DFT results

r²SCAN predicts that NdNiSi₂ (space group Cmcm, No. 63) (remark: 4f moments left out) has a total magnetic moment of 0.00 μB/formula unit.